Calculated properties

Calculations on Cu2ZrP2 in P-3m1 (+4.5% uniaxial strain along [0001], other dimensions held) with PET-OMat-S (machine-learned potential) (remark: without LO-TO splitting) yield a highest Γ-point phonon frequency of 303 cm^-1.
With DFT (r2SCAN), we obtain for CaMg2Al6O12 in P-6 a K/μ of 1.58, a P-wave velocity V_P of 10.1 km/s, a shear-wave speed c_s of 5.89 km/s, a mean sound speed of 6.53 km/s, a Θ_D of 940 K and a κ_min of 2.8 W/m-K.
Calculations on interstitial H in half-Heusler YPdBi in F-43m with DD-RSH-CAM yield a transition level ε(0/1-) measured from the VBM of 0.00 eV and a transition level ε(0/1-) measured down from the CBM of 0.10 eV.
Calculations on conduction-band electrons in ScGa(BO3)2 in R-3 with r²SCAN + SOC yield a Seebeck coefficient S at T = 900 K and doping concentration 1e+18 cm⁻³ of -895 uV/K, a Seebeck coefficient S at T = 900 K and doping concentration 1e+19 cm⁻³ of -697 uV/K, a Seebeck coefficient S at T = 900 K and doping concentration 1e+20 cm⁻³ of -498 uV/K and a Seebeck coefficient S at T = 900 K and doping concentration 1e+21 cm⁻³ of -301 uV/K.
With hybrid DFT (HSE06), we obtain for Cr3B7O13F in F-43c a theoretical band-gap energy of 4.8 eV.
Calculations on Fe2Pd5Al in Pbam with DFT (r2SCAN) yield a total magnetic moment per atom of 0.0 μ_B/atom.
Calculations on Ba2Gd2Si4O13 in C2/c (at 300 K) with DFT (r2SCAN) yield a phonon thermal conductivity (κ_ph) of 2.5 W/m-K, a κ_lat without phonon-isotope scattering of 2.6 W/m-K, a lattice thermal conductivity of a polycrystal with 100 nm grains of 1.9 W/m-K, a phonon thermal diffusivity D_ph of 1.2 mm²/s, a constant-volume heat capacity of 2.12 MJ/(m³ K) and a heat-capacity-weighted mean anharmonic linewidth relative to frequency (%) of 1.6.
Calculations on Fr2NaPbF6 in Fm-3m with DFT (r2SCAN) yield a total magnetic moment per atom of 0.0 μ_B/atom.
Calculations on LiBiTi2O6 in P4mm with hybrid DFT (HSE06) yield a formation energy from the elements of -2.5 eV/atom.
With SevenNet-0 (machine-learned potential), we obtain for CuAl2-type FeGe2 (+2.4% biaxial strain in the (110) plane) a lowest optical phonon frequency at Γ (imaginary shown as negative) of -43.12 cm^-1.
With r²SCAN+U, we obtain for thortveitite-type Mn2P2O7 a mean Bader effective charge Q_B of Mn of 1.62 e, a mean Bader effective charge Q_B of P of 3.90 e and a mean Bader effective charge Q_B of O of -1.58 e.
With B1WC, we obtain for ordered Zn0.5Hg0.5Se0.5Te0.5 in P3m1 (-3% biaxial strain in the (001) plane) a theoretical band-gap energy of 0.4 eV.